Within r2SCAN with spin–orbit coupling, Ba3Mn2ZrO9 (P63/mmc) is found to have a magnetocrystalline anisotropy constant of -0.13 MJ/m³ and a magneto-crystalline anisotropy energy E$_{MCA}$ of -0.080 meV per magnetic atom.
Within r2SCAN meta-GGA, ZnY$_{2}$SiN$_{4}$ (I-42m) is found to have a CBM effective mass of 0.28 m0.